formula	space group	system	method	calculated band gap [eV]
Cs3NaSe4	Immm	on the lattice of Cs3NaTe4	B1WC	1.7
SnGeS2Se2	Cm	-1% biaxial strain in the (100) plane	HSE06+D3	1.1
potassium barium chromium sulfide (KBaCrS4)	P21/m	-	HSE06 hybrid DFT	0.9
barium molybdenum selenide (BaMo6Se6)	P-6	-	HSE06 hybrid DFT	0.0
CaTi(BO3)2	R-3	-	HSE06 hybrid DFT	5.0
Sr4In2Cu6Sn3Ge5	Fmm2	-	HSE06 hybrid DFT	0.0
TaV2S6	P-1	-	r2SCAN+rVV10	0.0
cesium lithium plutonium selenide (Cs3LiPu2Se6)	C2/m	-	HSE06 hybrid DFT	1.2